First-principles data

V2S3 (P-1), at 300 K by r²SCAN → phononic part of the thermal conductivity 1.0 W/m-K, monoisotopic lattice thermal conductivity 1.0 W/m-K, lattice thermal conductivity including grain-boundary scattering (100 nm grains) 0.89 W/m-K, lattice component of thermal diffusivity 0.47 mm²/s, volumetric heat capacity at constant volume 2.13 MJ/(m³ K), anharmonic linewidth/frequency (heat-capacity-weighted, %) 7.0
tetragonal ThNCl (P4/nmm), absolute temperature 300 K by r²SCAN → κ_L along a 11 W/m-K, lattice contribution to the b-axis thermal conductivity 11 W/m-K, lattice thermal conductivity along the c axis 1.8 W/m-K
CoAuS2 (P63/mmc), at 600 K by r²SCAN → κ_L along a 16 W/m-K, lattice contribution to the b-axis thermal conductivity 16 W/m-K, lattice thermal conductivity along the c axis 14 W/m-K
rhombohedral Au3AsS3 (R3c), absolute temperature 300 K by r²SCAN → phononic part of the thermal conductivity 0.93 W/m-K, monoisotopic lattice thermal conductivity 0.94 W/m-K, lattice thermal conductivity including grain-boundary scattering (100 nm grains) 0.76 W/m-K, lattice component of thermal diffusivity 0.55 mm²/s, volumetric heat capacity at constant volume 1.71 MJ/(m³ K), anharmonic linewidth/frequency (heat-capacity-weighted, %) 1.4
RbAu(SO4)2 (P-1), at 300 K by r²SCAN → phononic part of the thermal conductivity 1.2 W/m-K, monoisotopic lattice thermal conductivity 1.2 W/m-K, lattice thermal conductivity including grain-boundary scattering (100 nm grains) 1.1 W/m-K, volumetric heat capacity at constant volume 1.86 MJ/(m³ K)
rhombohedral ZnMnF6 (R-3), absolute temperature 300 K by r2SCAN+U → phononic part of the thermal conductivity 5.4 W/m-K, monoisotopic lattice thermal conductivity 5.4 W/m-K, lattice thermal conductivity including grain-boundary scattering (100 nm grains) 4.0 W/m-K, lattice component of thermal diffusivity 1.9 mm²/s, volumetric heat capacity at constant volume 2.86 MJ/(m³ K), anharmonic linewidth/frequency (heat-capacity-weighted, %) 3.0
huntite-type NdFe3(BO3)4, absolute temperature 300 K by r2SCAN+U → κ_L along a 3.6 W/m-K, lattice contribution to the b-axis thermal conductivity 3.6 W/m-K, lattice thermal conductivity along the c axis 4.1 W/m-K
YScN2 (R-3m), at 300 K by r²SCAN → phononic part of the thermal conductivity 15 W/m-K, monoisotopic lattice thermal conductivity 15 W/m-K, lattice thermal conductivity including grain-boundary scattering (100 nm grains) 9.9 W/m-K, lattice component of thermal diffusivity 5.8 mm²/s, volumetric heat capacity at constant volume 2.55 MJ/(m³ K), anharmonic linewidth/frequency (heat-capacity-weighted, %) 1.8